DFT results

cubic RhAgCu2 (space group No. 225)
functional: rev-vdW-DF2
volume of the unit cell (Z = 4): 217.7 Å³

orthorhombic GaScBi2 (space group No. 40)
functional: PET-OMAD-S (machine-learned potential)
volume of the conventional unit cell (Z = 8): 889.9 Å³

hexagonal Dy3ScAlS7 (space group No. 173)
functional: r²SCAN+rVV10
unit-cell volume (Z = 2): 499.0 Å³

β-brass (CuZn) (space group No. 221)
functional: PBE+D3(BJ)
unit cell volume (Z = 1): 24.81 Å³